DFT results

Cs2AgSbF6 in Fm-3m (lattice fixed to that of Cs2KSbF6) was studied in r²SCAN, where its lowest photon energy hν with α ≥ 10 μm⁻¹ equals 3.294 eV, its R(589 nm) equals 8.138 %, its index of refraction at 589 nm equals 1.798, its extinction coefficient κ (λ = 589 nm) equals 0.000, its index of refraction at 193 nm equals 1.617 and its extinction coefficient κ (λ = 193 nm) equals 0.199.
SnPtS3Se in Pm was studied in r²SCAN, where its lowest photon energy hν with α ≥ 10 μm⁻¹ equals 1.696 eV, its R(589 nm) equals 36.96 %, its index of refraction at 589 nm equals 3.947, its extinction coefficient κ (λ = 589 nm) equals 0.756, its index of refraction at 193 nm equals 2.113 and its extinction coefficient κ (λ = 193 nm) equals 1.880.
Cd2Pb2Se3Te in P3m1 was studied in r²SCAN, where its lowest photon energy hν with α ≥ 10 μm⁻¹ equals 1.958 eV, its R(589 nm) equals 31.37 %, its index of refraction at 589 nm equals 3.318, its extinction coefficient κ (λ = 589 nm) equals 0.833, its index of refraction at 193 nm equals 1.338 and its extinction coefficient κ (λ = 193 nm) equals 1.698.
Within r²SCAN, Sc2Ge2O5 in P-3m1 (remark: doubtful: the k-mesh, or the interpolation on it, may be too coarse) is found to have a lowest photon energy hν with α ≥ 10 μm⁻¹ of 2.493 eV.
BiAlF6 in R-3 was studied in GGA-PBEsol, where its lowest photon energy hν with α ≥ 10 μm⁻¹ equals 5.719 eV, its R(589 nm) equals 6.039 %, its index of refraction at 589 nm equals 1.652, its extinction coefficient κ (λ = 589 nm) equals 0.000 and its index of refraction at 193 nm equals 2.453.
Within HSE, Mg2SnSiN4 in I-42m (-0.5% uniaxial deformation along [001]) is found to have a lowest photon energy hν with α ≥ 10 μm⁻¹ of 4.738 eV, a R(589 nm) of 13.37 %, an index of refraction at 589 nm of 2.153, an extinction coefficient κ (λ = 589 nm) of 0.000, an index of refraction at 193 nm of 2.441 and an extinction coefficient κ (λ = 193 nm) of 1.039.
Y2Sc2InN5 in C2 was studied in HSE, where its lowest photon energy hν with α ≥ 10 μm⁻¹ equals 2.812 eV, its R(589 nm) equals 25.14 %, its index of refraction at 589 nm equals 3.011, its extinction coefficient κ (λ = 589 nm) equals 0.004, its index of refraction at 193 nm equals 2.546 and its extinction coefficient κ (λ = 193 nm) equals 1.420.
orthorhombic perovskite yttrium scandate (+1.5% uniaxial deformation along [100]) was studied in SCAN, where its lowest photon energy hν with α ≥ 10 μm⁻¹ equals 5.377 eV, its R(589 nm) equals 12.96 %, its index of refraction at 589 nm equals 2.125, its extinction coefficient κ (λ = 589 nm) equals 0.000, its index of refraction at 193 nm equals 2.829 and its extinction coefficient κ (λ = 193 nm) equals 0.989.
Within r²SCAN, TlAu2PO4 in I-42m (lattice fixed to that of KAu2PO4) is found to have a lowest photon energy hν with α ≥ 10 μm⁻¹ of 2.208 eV, a R(589 nm) of 25.27 %, an index of refraction at 589 nm of 2.995, an extinction coefficient κ (λ = 589 nm) of 0.266, an index of refraction at 193 nm of 2.227 and an extinction coefficient κ (λ = 193 nm) of 1.124.